Simulation summary

SiP (P63mc) was studied in r2SCAN+D3(BJ), where its crystal density equals 2.775 g/cm3, its lattice parameter a equals 4.038 Å and its c equals 5.004 Å. When SiP (Cmc21) is measured, the density is 2.4 g/cm³ (powder). orthorhombic Ir5 Ni1 (Cmmm, no. 65) was studied in DFT (r2SCAN), where its crystal density equals 20.47 g/cm3, its ⟨dNN⟩ equals 2.664 Å, its lattice parameter a equals 3.815 Å, its unit-cell parameter b equals 11.45 Å, its c equals 3.789 Å and its mean Ni-site bond distance (CN = 12) equals 2.692 Å. a-In₃₁.₂Zn₁₁O₅₇.₈ was studied in r2SCAN+rVV10 (remark: a learned potential made the glass), where its volumetric mass density equals 6.61 g/cm3. V16Cd8C11 (R-3m) was studied in DFT (PBEsol), where its crystal density equals 7.29 g/cm3, its energy above the convex hull of competing phases equals 27 meV/atom and its total density of states (TDOS) at EF equals 0.51 per eV per atom. hexagonal Cu2 La1 (P6/mmm, no. 191) was studied in DFT (r2SCAN), where its crystal density equals 7.13 g/cm3, its cohesive energy Ec equals 4.10 eV atom⁻¹ and its total density of states (TDOS) at EF equals 0.575 per eV per atom. a-Zr₁₅.₄Ba₁₀.₄Ta₈.₂Al₁.₈O₆₄.₃ was studied in r2SCAN+rVV10 (remark: a learned potential made the glass), where its mass per unit volume equals 5.808 g/cm3, its elastic modulus (E) equals 78.129 GPa, its average cation coordination equals 6.304, its average bond distance equals 2.301 Å and its formation energy equals -3.414 eV atom⁻¹. Within r2SCAN+rVV10, LiYZrON2 (P3m1) is found to have a crystal density of 5.20 g/cm3, an energy above the convex hull of competing phases of 64 meV/atom and a cohesive energy Ec of 6.29 eV atom⁻¹. Within r2SCAN+rVV10, trigonal Nb2 Pb1 S4 Sn1 (P3̄m1, no. 164) is found to have a crystal density of 6.22 g/cm3, an energy above the convex hull of competing phases of 45 meV/atom, a cohesive energy Ec of 5.05 eV atom⁻¹ and a total density of states (TDOS) at EF of 0.50 per eV per atom. Within r2SCAN+U, rhombohedral ordered Cs₀.₅Rb₀.₅Ti₂V₃O₁₂ (R3̄, no. 148) is found to have a crystal density of 3.33 g/cm3 and an energy above the convex hull of competing phases of 0 meV/atom. Within r2SCAN+rVV10, amorphous Si66Ca34 oxide (remark: a learned potential made the glass) is found to have a volumetric mass density of 2.67 g/cm3. cubic perovskite SrSiO₃ ([110] axis strained uniaxially by -1.5%) was studied in DFT (r2SCAN), where its crystal density equals 5.583 g/cm3, its ⟨dNN⟩ equals 1.969 Å, its shortest center-to-vertex distance in the Sr coordination polyhedron equals 2.551 Å, its longest center-to-vertex distance in the Sr coordination polyhedron equals 2.589 Å and its avg. transverse strain εT equals 0.312 %. As measured, unstrained SrSiO3 (monoclinic, C2/c) has a density of 3.65 g/cm³. monoclinic Ca1 O2 Si1 (P2₁, no. 4) was studied in DFT (r2SCAN), where its crystal density equals 2.82 g/cm3, its energy above the convex hull of competing phases equals 101 meV/atom, its cohesive energy Ec equals 5.92 eV atom⁻¹ and its total density of states (TDOS) at EF equals 0.02 per eV per atom. Within DFT (r2SCAN), rhombohedral Al2 F9 In3 (R3̄c, no. 167) is found to have a crystal density of 4.26 g/cm3. orthorhombic H1 Li1 O10 P3 V1 (Pca2₁, no. 29) was studied in r2SCAN+U+rVV10, where its crystal density equals 2.55 g/cm3 and its energy above the convex hull of competing phases equals 56 meV/atom. tetragonal As1 Cu3 Te4 (I4̄2m, no. 121) was studied in DFT (r2SCAN), where its crystal density equals 6.08 g/cm3, its energy above the convex hull of competing phases equals 7 meV/atom, its cohesive energy Ec equals 3.02 eV atom⁻¹ and its total density of states (TDOS) at EF equals 0.29 per eV per atom. Within r2SCAN+rVV10, MgZnS2 (P-4m2) is found to have a crystal density of 3.06 g/cm3, an energy above the convex hull of competing phases of 44 meV/atom and a cohesive energy Ec of 3.70 eV atom⁻¹. Within DFT (r2SCAN), Rb2SiSb2 (Ibam) is found to have a crystal density of 3.72 g/cm3, an energy above the convex hull of competing phases of 44 meV/atom and a cohesive energy Ec of 2.67 eV atom⁻¹. Within r2SCAN+rVV10, amorphous Zn62W20Ge18 oxide (remark: a learned potential made the glass) is found to have a volumetric mass density of 5.85 g/cm3. Within DFT (r2SCAN), trigonal In4 O1 (P3̄m1, no. 164) is found to have a crystal density of 7.09 g/cm3, a cohesive energy Ec of 3.08 eV atom⁻¹ and a total density of states (TDOS) at EF of 0.30 per eV per atom. Within r2SCAN+U, FeCrO4 (I41md) is found to have a crystal density of 4.92 g/cm3, an energy above the convex hull of competing phases of 127 meV/atom and a total density of states (TDOS) at EF of 0.21 per eV per atom. Within DFT (r2SCAN), monoclinic Al2 Nb1 Ru6 Ti3 (C2/m, no. 12) is found to have a crystal density of 8.703 g/cm3, a ⟨dNN⟩ of 2.623 Å, a lattice parameter a of 8.640 Å, a unit-cell parameter b of 6.114 Å, a c of 6.820 Å and a β (conventional cell) of 108.2 deg.